First-principles data

Q: What does r2SCAN give for BaDy2O4 [Pnma, no. 62]?
A: The mean electron mass is 0.64 electron masses.

Task: estimate the r2SCAN result for Ti6AlGe3 [Cmcm, no. 63].
Answer: energy of formation -0.6 eV per atom

Q: What does HSE06 give for the (Ta(Hf)–V(Zr)) defect complex in HfZrO4 [Pc, no. 7] (ordered alloy) (remark: Ta_Hf–v_Zr can rearrange into a lower defect; v_Zr can rearrange into a lower defect)?
A: The binding energy (positive if they attract) (Ta_Hf(+1) + v_Zr(-2) → Ta_Hf–v_Zr(-1)) is 0.68 eV, the binding energy (positive if they attract) (Ta_Hf(+1) + v_Zr(-4) → Ta_Hf–v_Zr(-3)) is 0.95 eV and the binding energy (positive if they attract) (Ta_Hf(0) + v_Zr(-4) → Ta_Hf–v_Zr(-4)) is 0.32 eV.

Task: estimate the r²SCAN+SOC result for VCr6Mn2 [C2/m, no. 12].
Answer: magnetic anisotropy constant 0.56 MJ/m³ and magnetic anisotropy energy 0.051 meV per magnetic atom

Q: What does LDA give for TiTa2W [P4/mmm]?
A: The volume is 16 Å³ per atom.

Task: estimate the r2SCAN result for Cs2K2HgAs2 [R-3m, no. 166].
Answer: lattice constant a 5.902 Å and lattice constant c 30.13 Å

Q: What does r2SCAN give for TbOs2 [P63/mmc]?
A: The interband ε2 (3 eV) is 19 and the interband ε2 (5 eV) is 11.

Q: What does HSE06 give for the (N(O)–V(Y)) defect complex in cubic Y2O3 [Ia-3, no. 206] (remark: the host may rearrange around v_Y(+2); a lower state of v_Y(+2) may be missing)?
A: The binding energy (positive if they attract) (Fermi level at the host's own trapped hole's level) is 3.41 eV.

Q: What does r²SCAN+rVV10 give for a film of hexagonal Ti5Si3(10-10) on orthorhombic BaZnF4(010)?
A: The shortest distance across is 2.02 Å and the interface dipole is 1.68 eV.

Q: What does PBEsol give for CoPdCu2N [P4/mmm] (-1.5% biaxial strain in the (001) plane) (remark: without LO-TO splitting)?
A: The top optical phonon is 631 cm⁻¹.

Q: What does r²SCAN+rVV10 give for Ca2SnS4 [Cmmm, no. 65] (at a temperature of 600 K)?
A: The cubic forces at classical thermal displacements percent of harmonic is 29, the four phonon percent of heat carrying phonons scattering is 11 and the tunnelling percent of conductivity is 8.

Task: estimate the r²SCAN+SOC result for Sr2ZrTiO6 [Fm-3m, no. 225].
Answer: conduction spin splitting coefficient α 0.00 eV Å

Task: estimate the r2SCAN result for MgPdCuAg [F-43m, no. 216].
Answer: interband ε2 (3 eV) 5.8 and interband ε2 (5 eV) 3.3

Q: What does r²SCAN+U+rVV10 give for Rb3CaMn2Br9 [P-3m1, no. 164]?
A: The Neel temperature is 26 K, the mean field temperature is 57 K, the Curie Weiss temperature is -69 K, the magnon bandwidth is 5.6 meV, the fastest magnon speed is 2.6 km/s and the slowest magnon speed is 1.4 km/s.

In the lab, Mg2GeO4 (olivine, Pnma) shows a bulk modulus of 122.6 GPa (298 K).
Q: What does PET-OMat-S (machine-learned potential) give for Mg2GeO4 [Fddd, no. 70]?
A: The bulk modulus is 106 GPa.

Task: estimate the r2SCAN result for PtAgAu2 [Cm].
Answer: colour CIELAB (L*) 80, colour CIELAB (a*) 3, colour CIELAB (b*) 5 and colour CIELAB (C*) 5

Task: estimate the r2SCAN result for Au6InSn [I4/mmm, no. 139].
Answer: resistivity times mean free path along worst axis 11.7 ×10⁻¹⁶ Ω m²

In experiments on unstrained MgTiO3 (R-3), the band gap is 3.7 eV (298 K).
Task: estimate the r2SCAN result for MgTiO3 [C2/m, no. 12] (using the MgSiO3 cell parameters).
Answer: calculated smallest direct gap 4.317 eV

Task: estimate the r²SCAN+rVV10 result for Sn3Br8 [P21/c, no. 14].
Answer: bulk modulus 18 GPa

Q: What does r2SCAN give for Sr2Rh3PtAs4 [P-4m2]?
A: The nearest neighbours (Rh–As) is 2.47 Å, the nearest neighbours (Pt–As) is 2.56 Å and the nearest neighbours (Sr–As) is 3.25 Å.

Q: What does r2SCAN give for Dy2NiSn6 [Cmmm]?
A: The volume is 24 Å³ per atom.

Q: What does r²SCAN with HSE06 band edges give for N(Si) in Ba5Si2N6 [P212121, no. 19] (Wyckoff site 4a, x = 0.19, y = 0.38, z = 0.15)?
A: The zero phonon line (electron capture at charge 0) is 1.39 eV, the relaxation energy (electron capture at charge 0) is 0.59 eV, the mean phonon energy (electron capture at charge 0) is 55 meV, the lower bound on the Huang Rhys factor (electron capture at charge 0) is 10.6 and the emission peak if radiative (electron capture at charge 0) is 0.80 eV.

Task: estimate the r²SCAN+rVV10 result for LiGaBr3 [P21/m].
Answer: energy of formation -1.2 eV per atom

Q: What does r2SCAN give for Tl2Cd3F8 [C2/m]?
A: The electrons per atom (filled shells, F 2p) is 5.7 and the band centre from the valence band top (filled shells, F 2p) is -2.63 eV.

Task: estimate the r²SCAN+SOC result for a (1 1 0) slab of MgAg2Zn [Fm-3m, no. 225] (film 6.8 angstroms in thickness).
Answer: density of states within about 0.2 eV of the Fermi level 0.390 states/eV per atom

Task: estimate the r2SCAN result for CuAl4 [I4/m].
Answer: interband ε2 (0.5 eV) 144, interband ε2 (0.75 eV) 95, interband ε2 (1 eV) 40, interband ε2 (1.25 eV) 22, interband ε2 (1.5 eV) 18 and interband ε2 (2 eV) 24